Calculated properties

[r²SCAN] Mg2CoSi2 in C2/m: nearest neighbours (Co–Si) = 2.24 Å, nearest neighbours (Mg–Si) = 2.72 Å
[r²SCAN] potassium plutonium zirconium oxide (K₄Pu₃ZrO₁₂) in Im-3m: nearest neighbours (Pu–O) = 2.09 Å, nearest neighbours (Zr–O) = 2.12 Å, nearest neighbours (K–O) = 2.98 Å
[r2SCAN+rVV10] C₁₆H₁₄CuO₆ in P2₁/c: nearest neighbours (H–O) = 0.99 Å, nearest neighbours (H–C) = 1.08 Å, nearest neighbours (C–O) = 1.23 Å, nearest neighbours (C–C) = 1.39 Å, nearest neighbours (Cu–O) = 1.92 Å
[r²SCAN] PbCrSeO₆ in C2: nearest neighbours (Se–O) = 1.79 Å, nearest neighbours (Cr–O) = 1.83 Å, nearest neighbours (Pb–O) = 2.50 Å
[r²SCAN] YScB4 in Immm: nearest neighbours (B–B) = 1.86 Å, nearest neighbours (Sc–B) = 2.62 Å, nearest neighbours (Y–B) = 2.62 Å
[r²SCAN] lutetium bismuth vanadium oxide (LuBiV₂O₈) in I-4m2: nearest neighbours (V–O) = 1.71 Å, nearest neighbours (Lu–O) = 2.29 Å, nearest neighbours (Bi–O) = 2.34 Å
[r2SCAN+rVV10] AgAtCl₅ in P-1: nearest neighbours (Ag–Cl) = 2.43 Å, nearest neighbours (At–Cl) = 2.52 Å
[r2SCAN+rVV10] La4Sb2Te in I-42d: nearest neighbours (La–Sb) = 3.20 Å, nearest neighbours (La–Te) = 3.21 Å
[r²SCAN] intermetallic Ti₂GaAl₆ in C2/m: nearest neighbours (Al–Al) = 2.62 Å, nearest neighbours (Ti–Ga) = 2.66 Å
[r2SCAN+rVV10] CuPSe₃ in R-3: nearest neighbours (P–Se) = 2.19 Å, nearest neighbours (Cu–Se) = 2.59 Å
[r²SCAN] Mo3Ru2N in P4132: nearest neighbours (Mo–N) = 2.12 Å, nearest neighbours (Ru–Ru) = 2.53 Å
[r2SCAN+rVV10] C₁₇H₁₅NO₅ in P-1: nearest neighbours (C–H) = 1.08 Å, nearest neighbours (C–O) = 1.23 Å, nearest neighbours (O–N) = 1.23 Å, nearest neighbours (C–C) = 1.35 Å